{"formula": "triclinic NaCm(SeO4)2", "sg": "#2", "xc": "r2SCAN meta-GGA", "energy above hull [meV/atom]": 0.0, "cohesive energy [eV/atom]": 4.34, "density [g/cm³]": 5.53, "net moment [μB per formula unit]": 0.00, "formation energy with spin-orbit coupling [eV/atom]": -1.607}
{"formula": "monoclinic Np2CrTl3S6", "sg": "#12", "xc": "r2SCAN meta-GGA", "energy above hull [meV/atom]": 55, "cohesive energy [eV/atom]": 4.27, "density [g/cm³]": 7.26, "formation energy with spin-orbit coupling [eV/atom]": -1.170}